DFT results

## SrBeO$_2$ (I$\bar{4}$2d)
diffusion Monte Carlo on cohesion (with LDA's fixed nodes) results
DMC cohesive energy: 5.48 eV atom⁻¹

## BaMgF4 (Cmc21)
diffusion Monte Carlo on cohesion (with LDA's fixed nodes) results
DMC cohesive energy: 5.17 eV atom⁻¹

## Sb2O5 (C2/c)
diffusion Monte Carlo on cohesion (with LDA's fixed nodes) results
DMC cohesive energy: 4.30 eV atom⁻¹
experimental value: cohesive energy 4.2 eV per atom

## Sc2TeO6 (P321)
diffusion Monte Carlo on cohesion (with LDA's fixed nodes) results
DMC cohesive energy: 5.62 eV atom⁻¹